PBEsol+D3 predicts that In4 O9 Sr3 (space group R32, No. 155) has a computed band gap of 1.62 eV.

r2SCAN+rVV10 predicts that Cu2Al2Se3S (space group C2) has a computed band gap of 1.69 eV.

hybrid DFT (HSE06) gives Fe1 O8 V3 (space group C2, No. 5) a computed band gap of 0.99 eV.

AM05 predicts that F3 Li2 Na1 (space group Immm, No. 71) has a computed band gap of 7.12 eV.

hybrid DFT (HSE06) predicts that Ca1 P1 (space group P$\bar{6}$2m, No. 189) has a computed band gap of 1.00 eV.

evGW0@r2SCAN gives Si7 Sn1 (space group Pmm2, No. 25) (on the lattice of GeSi7) a computed band gap of 0.75 eV.

hybrid DFT (HSE06) gives O10 Sr1 V4 (space group P$\bar{1}$, No. 2) a computed band gap of 2.52 eV.

DFT-PBEsol gives the (100) surface of Ba2CdAsBi (space group Cmc21) (7.1 Å film) a computed band gap of 0.18 eV.

DFT (r2SCAN) gives S1 Sc6 Se5 (space group C2/m, No. 12) a computed band gap of 0.00 eV.

hybrid DFT (HSE06) gives Ba2 Ce1 Na1 Se4 (space group P2/m, No. 10) a computed band gap of 2.10 eV.

hybrid DFT (HSE06) predicts that Cl1 H2 O2 Tm1 (space group Pnma, No. 62) (remark: 4f levels left out) has a computed band gap of 6.31 eV.

hybrid DFT (HSE06) gives Al3 Lu2 P3 S3 (space group Pmm2, No. 25) a computed band gap of 2.50 eV.

r2SCAN+rVV10 gives C$_{10}$H$_{8}$Cl$_{2}$MnN$_{2}$ (space group Pban, No. 50) a computed band gap of 1.31 eV.

WC gives PtCo2Si2 (space group P4/mbm) a computed band gap of 0.00 eV.

WC predicts that Al2 Ga3 In1 N6 (space group Pmm2, No. 25) has a computed band gap of 1.49 eV.

HSEsol predicts that Rh3 Sr2 Zn1 (space group R$\bar{3}$m, No. 166) has a computed band gap of 0.00 eV.

r2SCAN+SOC gives Bi1 Sb1 Sn1 Zn1 (space group R3m, No. 160) a computed band gap of 0.00 eV.

hybrid DFT (HSE06) predicts that Co2 Mo1 Nb3 (space group Fmm2, No. 42) has a computed band gap of 0.00 eV.

HSEsol predicts that Th3P4-type Th$_{3}$Sb$_{4}$ (remark: without spin-orbit coupling) has a computed band gap of 0.17 eV.

DFT-PBEsol predicts that Li3 Mg1 (space group I4/mmm, No. 139) has a computed band gap of 0.00 eV.

DFT (r2SCAN) gives Al1 Mo1 Ti2 (space group Fm$\bar{3}$m, No. 225) a computed band gap of 0.00 eV.

HISS predicts that the (010) surface plane of Pd5 Zn6 (space group C2/m, No. 12) (12.8 Å film) has a computed band gap of 0.00 eV.

AM05 predicts that Ge2 S6 Sn1 (space group C2/c, No. 15) has a computed band gap of 1.80 eV.

DFT-PBEsol predicts that ZrSnS4 (space group Imma) has a computed band gap of 0.31 eV.